With DFT-PBEsol, we obtain for orthorhombic In2Cd4CuNaS8 (space group Amm2) an effective mass of electrons of 0.10 m0.
Calculations on BiAsS (space group C2/m) (at 1 GPa) with rVV10 (remark: without LO-TO splitting) yield a highest Γ-point phonon frequency of 201 1/cm.
With DFT (r2SCAN), we obtain for trigonal Ag2KCsTe2 (space group P-3m1) an effective mass of electrons of 0.11 m0.
Calculations on tetragonal Ga9Zr2Hf (space group P4/mmm) with DFT (r2SCAN) yield a ΔEf of -0.44 eV/atom.
With r²SCAN shifted to the HSE06 gap, we obtain for monoclinic Pd2Sr3O6 (space group C2/c) a long-wavelength limit of the optical refractive index n∞ of 2.22, a high-frequency dielectric constant of 4.92, an optical constant n at 589 nm of 2.32, a birefringence in the long-wavelength limit of 0.174, a birefringence (λ = 589 nm) of 0.205 and a V-number of 14.
Calculations on monoclinic Zn2RbCs3Ge2 (space group Pm) with DFT (r2SCAN) yield a mean Bader atomic volume of cesium of 41.2 Å^3, a mean Bader atomic volume of rubidium of 32.3 Å^3, a mean Bader atomic volume of zinc of 28.0 Å^3 and a mean Bader atomic volume of germanium of 45.0 Å^3.
Calculations on amorphous Si21Ca16B4.1O48.3N10.6 with DFT (r2SCAN) (remark: a learned potential made the glass) yield a static dielectric constant of 8.677.
Calculations on tetragonal SnNi3Pt4 (space group I4/mmm) (ferromagnetic (100) planes stacked antiferromagnetically) with optPBE-vdW yield a density of electronic states g(E) within roughly 0.4 eV on either side of the Fermi level of 1.281 states/eV per atom and a largest single-site spin moment (m_max) of 0.283 Bohr magnetons.
With r²SCAN with spin–orbit coupling, we obtain for orthorhombic InSr (space group Fdd2) (remark: The undoped crystal's own electrons and holes change the coefficient by 10 μV/K or more up to 10²⁰ per cm³ at 300 K, up to 10²¹ at 600 K and up to 10²¹ at 900 K, and the second set's often at heavier doping and lower temperature too. Those values, of which some even have their sign reversed, hang on the overlap, and on giving electrons and holes the same relaxation time. r2SCAN can close a real gap. HSE06 gives these bands no gap) a c-axis Seebeck coefficient αc (undoped, T = 300 K) of 14 μV K⁻¹, a c-axis Seebeck coefficient αc (undoped, T = 600 K) of -7 μV K⁻¹ and a c-axis Seebeck coefficient αc (undoped, T = 900 K) of -19 μV K⁻¹.
Calculations on NiCo2S4 (space group Fd-3m) with DFT (r2SCAN) yield a dNN(Ni–S) of 2.16 Å and a dNN(Co–S) of 2.24 Å.
With r²SCAN+U, we obtain for rhombohedral MnTiS3O12 (space group R3c) a root mean square atomic displacement (Mn, ∥ c, 298 K) of 0.092 Å, a root-mean-square displacement of manganese perpendicular to the c axis at 298 K of 0.099 Å, a root mean square atomic displacement (Ti, ∥ c, 298 K) of 0.066 Å, a root-mean-square displacement of titanium perpendicular to the c axis at 298 K of 0.076 Å, a root mean square atomic displacement (S, ∥ c, 298 K) of 0.076 Å and a root-mean-square displacement of sulfur perpendicular to the c axis at 298 K of 0.087 Å.
Calculations on Fr2LiHoBr6 (space group Fm-3m) with hybrid DFT (HSE06) (remark: 4f levels left out) yield a computed band gap of 5.45 eV.